Simulation summary

LuSe3 in Cmcm was studied in DFT (PBE), where its unit cell volume (Z = 4) equals 393.6 Å³. BaNi2Si2 in Cmcm was studied in r2SCAN meta-GGA, where its unit cell volume equals 394.6 Å³ and its number of formula units Z equals 4.